compound; space group; theory; remark; mixing enthalpy with respect to Fm-3m TiN and Fm-3m InN [meV per atom]
TiInN2; #123; DFT-PBE; doubtful: it includes the strain energy of another functional's geometry; 329.6